Calculated properties

## 6R-TaS2 (space group R3m), (0001) surface, ending in S over Ta, S and S and, on the other side, ending in S over Ta, S, S, Ta and S
r2SCAN+rVV10 results
surface energy γ̄ (mean of top and bottom surfaces): 0.21 J/m^2
cleavage energy Ecl: 26.3 meV Å⁻²
half the trace of the mean surface stress tensor (tensile positive): -0.1 N/m

## CaNi₄O₈ (space group R-3m, no. 166), (01-12) surface plane, top layer O, then O and 2 Ni and, on the other side, top layer 2 O, then CaNi₂
r2SCAN+U results
surface energy γ̄ (mean of top and bottom surfaces): 0.92 J/m^2
unoccupied surface-state depth (Ec − Ess): 0.33 eV
half the trace of the mean surface stress tensor (tensile positive): 2.0 N/m

## Ti₅Si₃ (space group I4/mcm, no. 140), (101) surface plane, top layer half a layer of Si, then Ti
r2SCAN results
surface energy γ̄ (mean of top and bottom surfaces): 2.34 J/m^2
half the trace of the mean surface stress tensor (tensile positive): 1.0 N/m

## CuMg2AlSe4 (space group I-42m), (110) surface, ending in CuAlSe2 over Mg2Se2 and, on the other side, ending in Mg2Se2 over CuAlSe2
r2SCAN results
surface energy γ̄ (mean of top and bottom surfaces): 0.51 J/m^2
half the trace of the mean surface stress tensor (tensile positive): 0.3 N/m

## ZrNb₅ (space group Cmmm, no. 65), (001) surface plane, top layer ZrNb₂, then 3 Nb and, on the other side, top layer 3 Nb, then ZrNb₂
r2SCAN results
surface energy γ̄ (mean of top and bottom surfaces): 2.02 J/m^2
half the trace of the mean surface stress tensor (tensile positive): 2.2 N/m

## ordered Mg₀.₄Cd₀.₆Se (space group I-4m2, no. 119), (001) surface plane, top layer half a layer of Cd, then Se and Cd and, on the other side, top layer half a layer of Cd, then Se, Mg, Se, Cd, Se and Mg
r2SCAN+rVV10 results
surface energy γ̄ (mean of top and bottom surfaces): 0.61 J/m^2
half the trace of the mean surface stress tensor (tensile positive): 0.0 N/m

## Sc₄RhPt₂Zn (space group R-3m, no. 166), (0001) surface plane, top layer Zn, then Sc and, on the other side, top layer Sc, then Pt
r2SCAN results
surface energy γ̄ (mean of top and bottom surfaces): 1.40 J/m^2
half the trace of the mean surface stress tensor (tensile positive): 1.6 N/m

## Ba2TmCu3O7 (space group Pmmm), (011) surface, ending in O over O and TmCu and, on the other side, ending in Ba over Cu
r2SCAN results
surface energy γ̄ (mean of top and bottom surfaces): 1.25 J/m^2
half the trace of the mean surface stress tensor (tensile positive): 2.3 N/m

## shandite-type Ni₃In₂S₂, (10-11) surface plane, top layer NiIn, then S and, on the other side, top layer S, then Ni₂In
r2SCAN results
surface energy γ̄ (mean of top and bottom surfaces): 1.13 J/m^2
half the trace of the mean surface stress tensor (tensile positive): 0.9 N/m

## MgZr2Ag (space group P4mm), (101) surface, ending in Ag over Mg and, on the other side, ending in Zr over Zr and Mg
r2SCAN results
surface energy γ̄ (mean of top and bottom surfaces): 1.57 J/m^2
half the trace of the mean surface stress tensor (tensile positive): 1.5 N/m